DFT results

Q: What does r2SCAN give for Zn2Mn3O8 [P4332] (remark: the magnetic order is undecided)?
A: The net moment per formula unit is 0.00 μB.

Task: estimate the r2SCAN result for cubic RhCr₃ [Pm3̄n].
Answer: net moment per formula unit 0.00 μB

Q: What does r2SCAN give for rhombohedral Mn₂S₃O₁₂ [R3̄]?
A: The net moment per formula unit is 0.00 μB.

Task: estimate the r2SCAN result for CsLiPt [P4/nmm].
Answer: net moment per formula unit 0.00 μB

Task: estimate the r2SCAN+rVV10 result for tetragonal RhLa₅Te₄ [P4/nmm].
Answer: net moment per formula unit 0.00 μB

Task: estimate the LDA result for NpCo2Si2 [I4/mmm] (remark: not the ground state).
Answer: net moment per formula unit 3.62 μB

Q: What does HISS give for FeCo3Ni3 [Cm] (remark: another spin order may be lower)?
A: The net moment per formula unit is 11.13 μB.

Task: estimate the r2SCAN+U result for orthorhombic CuKO₂ [Pmmm].
Answer: net moment per formula unit 0.00 μB